{"formula": "Ga2SnO4", "sg": "Ama2", "xc": "HSE", "volume of the conventional unit cell [Å³]": 423.6, "number of atoms in the cell": 28}
{"formula": "SiTe₂ (silicon ditelluride)", "sg": "P3̄m1", "xc": "LDA", "volume of the conventional unit cell (Z = 1) [Å³]": 78.56, "volume per atom [Å³]": 26.19}